Mo3N2 (space group #166); LDA; conventional cell volume (hexagonal axes, Z = 3) 163.4 Å³; volume per atom 10.89 Å³
LuAl3O6 (space group #8); MACE-MPA-0+D3(BJ) (machine-learned potential); conventional cell volume (20 atoms) 215.9 Å³; volume per atom 10.79 Å³
alpha-plumbous oxide; rev-vdW-DF2; conventional cell volume (4 atoms) 81.96 Å³
TaW2Co8Ni (space group #25); MACE-MPA-0 (machine-learned potential); conventional cell volume (12 atoms) 142.2 Å³; volume per atom 11.85 Å³
W2Mo (space group #123); mBEEF; conventional cell volume 92.31 Å³; number of atoms in the cell 6; volume per atom 15.38 Å³
LiCd2Al2 (space group P4/nmm); PBEsol; conventional cell volume 209.2 Å³; number of formula units Z 2; volume per atom 20.92 Å³
CrTiSi2C4 (space group #156); r2SCAN; conventional cell volume (8 atoms) 89.93 Å³
K2CaCo2F8 (space group #166); PBE+U; conventional cell volume (hexagonal axes) 670.4 Å³; number of atoms in the cell 39
yttrium monoaluminate (space group #160); PBEsol; conventional cell volume (hexagonal axes, Z = 3) 150.0 Å³
MgTaCu4 (space group F-43m); r2SCAN; conventional cell volume 325.7 Å³; number of atoms in the cell 24
RbSbO2 (space group #15); SevenNet-0 (machine-learned potential); conventional cell volume 359.1 Å³; number of atoms in the cell 16
In2AlP3 (space group #119); r2SCAN+rVV10; conventional cell volume (12 atoms) 283.8 Å³
Ca2Zr4MnZnAs7 (space group #160); r2SCAN; conventional cell volume (hexagonal axes, 45 atoms) 961.7 Å³
Ti5Co4Cu (space group #123); PBEsol; conventional cell volume 129.4 Å³; number of formula units Z 1
Zn3S2Se (space group #8); r2SCAN; conventional cell volume (Z = 4) 494.3 Å³
LiHgPb2 (space group P-3m1); r2SCAN; conventional cell volume 104.1 Å³; number of atoms in the cell 4; volume per atom 26.02 Å³
CaPt2AlGe (space group #129); r2SCAN; conventional cell volume (Z = 2) 185.8 Å³
RuNiGe2 (space group #26); r2SCAN; conventional cell volume 112.0 Å³; number of atoms in the cell 8
PoPBr (space group #156); vdW-DF-cx; conventional cell volume 80.98 Å³; number of atoms in the cell 3
Sr2Pt4Zn3Ga (space group P-4m2); r2SCAN; conventional cell volume 194.7 Å³; number of atoms in the cell 10
Sc2CoCrO6 (space group #148); BEEF-vdW; conventional cell volume (hexagonal axes, 30 atoms) 315.9 Å³
BaLa2CoS5 (space group #140); PBE; conventional cell volume 862.6 Å³; number of atoms in the cell 36
BaPb2Hf3O9 (space group #65); r2SCAN; conventional cell volume (30 atoms) 423.8 Å³; volume per atom 14.13 Å³
Ta4CN3 (space group #187); r2SCAN; conventional cell volume (8 atoms) 87.36 Å³
NaAlTe2 (space group #140); r2SCAN+rVV10; conventional cell volume (16 atoms) 458.7 Å³
La11In6Si4 (space group #139); r2SCAN; conventional cell volume 2522 Å³; number of atoms in the cell 84; volume per atom 30.02 Å³
CsLu2CuTeSe3 (space group #63); r2SCAN+rVV10; conventional cell volume (32 atoms) 869.8 Å³
CaPtGa (space group Pnma); PBEsol; conventional cell volume 232.9 Å³; number of formula units Z 4
NbRh2Zn (space group #69); PBEsol; conventional cell volume 229.1 Å³; number of atoms in the cell 16
K4CuCl5 (space group #12); r2SCANh; conventional cell volume (20 atoms) 607.4 Å³
zirconium(IV) telluride (space group #164); LDA; conventional cell volume 85.56 Å³; number of formula units Z 1
indium mononitride (space group #194); r2SCAN+rVV10; conventional cell volume (Z = 2) 51.70 Å³